First-principles data

Co₃IrTe₈ (space group C2/m) was studied in r2SCAN+rVV10, where its elastic modulus c46 equals 9.6 GPa.